Calculated properties

Dy2Ni2In (space group Cmmm, No. 65) by r²SCAN → electrons per atom (filled shells, In 5p) 2.3, band centre from the Fermi level (filled shells, In 5p) -2.09 eV
IrSb2 (space group P21/c, No. 14) by r²SCAN → elastic constant (C11) 230 GPa, elastic constant (C12) 70.1 GPa, elastic constant (C13) 71.5 GPa, elastic constant (C22) 297 GPa, elastic constant (C23) 62.3 GPa, elastic constant (C33) 240 GPa
(100)-oriented LaSc2Al2 surface (space group P4/mbm, No. 127), 12.8 Å film by HISS+SOC → density of states within about 0.2 eV of the Fermi level 0.638 states/eV per atom
ordered Na0.5Li0.5VS2 (space group P-3m1, No. 164) by HSE06 → calculated smallest direct gap 0.998 eV
β-InSe (space group P63/mmc), V substituting for Se, 1 in 16 by MACE-MPA-0 (machine-learned potential) (remark: doubtful: it includes the strain energy of another functional's geometry) → substitution energy 3.61 eV
AgCuGa2Te3S (space group Cm, No. 8), +1.5% biaxial strain in the (001) plane by r²SCAN → lowest optical phonon at the zone centre (negative if imaginary) 44.66 cm⁻¹
rhombohedral HgIn(11-20)/hexagonal SrCuAs(10-10) by r²SCAN+rVV10 with HSE06 band edges (remark: this method failed a lab check: a barrier's change between two metals on one substrate) → electron barrier 0.57 eV, hole barrier -0.05 eV
Cu3O2F2 (space group P21/c, No. 14) by r²SCAN → mean electron mass 7.60 electron masses
ErCu(TeO3)2Br (space group P21/c) by r²SCAN+U (remark: 4f levels left out) → calculated band gap 2.10 eV
La2TiIr4Ga3 (space group P-4m2, No. 115) by r²SCAN → reflectance (450 nm) 51 %, reflectance (550 nm) 49 %, reflectance (633 nm) 48 %, reflectance (650 nm) 49 %
tin replacing germanium or silicon at the interface of Si0.5Ge0.5 grown on (001)-oriented germanium, 1.55×10¹⁴ per cm² by r²SCAN (remark: the alloy is an ordered stand-in) → energy relative to the main interface site (in place of Ge, in the interior of Ge) 0.02 eV, energy relative to the main interface site (in place of Ge, in the sixth atomic layer of Ge) 0.02 eV, energy relative to the main interface site (in place of Ge, in the third atomic layer of Ge) 0.01 eV, energy relative to the main interface site (in place of Ge, in the second atomic layer of Ge) 0.00 eV, energy relative to the main interface site (in place of Ge, in the first atomic layer of Ge) 0.02 eV, energy relative to the main interface site (in place of Ge, in the first atomic layer of Si0.5Ge0.5) 0.01 eV
KMn2Cr3Te8 (space group C2/m) by r²SCAN+rVV10 → volume 27.1 Å³ per atom
MnAuSn (space group F-43m), (100) surface, ending in half a plane of Au over MnSn by r²SCAN → outer atoms move out from slab middle (Au) -0.53 Å
TlNiP3O9 (space group R3, No. 146) by r²SCAN+U → calculated least direct gap 4.99 eV, calculated band gap with spin-orbit coupling 4.86 eV
K3AgU3S8 (space group R-3m, No. 166) by r²SCAN+rVV10 → effective density of valence states at 300 K 4.4e+20 per cm³, distance to the next valence band of its spin 0.00 eV, distance to the valence top of the other spin 0.58 eV
ZnC4O4·2H2O (space group C2/c, No. 15) by HSE06 → calculated band gap 5.47 eV